Simulation summary

crystal  symmetry  system  functional  remark  E(1+/0) - E_VBM [eV]
monoclinic AlVO4  C2/m  Mo-for-vanadium substitution  r²SCAN with HSE06 band edges  further charges may be stable  3.05